DFT results

[DFT (PBEsol)] Pb₆Te₂SeS₃ (No. 12): volume of the conventional unit cell = 686.0 Å³, number of formula units Z = 2
[MACE-MPA-0 (machine-learned potential)] Hf3Co3Ge2Si (P-6): unit cell volume = 135.3 Å³, number of atoms in the cell = 9
[DFT (r2SCAN)] Li₃ScF₆ (No. 150): unit-cell volume = 308.4 Å³, number of formula units Z = 3
[rVV10] diindium pentatelluride (No. 12): unit-cell volume (Z = 2) = 498.1 Å³
[DFT (LDA)] bcc indium: volume of the unit cell (2 atoms) = 49.31 Å³
[DFT (r2SCAN)] ZrCuSn (No. 186): volume of the conventional unit cell (Z = 2) = 112.6 Å³, volume per atom = 18.77 Å³
[DFT (PBEsol)] CsCl-type TiAu: volume of the unit cell = 33.46 Å³, number of formula units Z = 1
[vdW-DF-C09] WSO2 (P4/mmm): volume of the unit cell (Z = 1) = 68.16 Å³, volume per atom = 17.04 Å³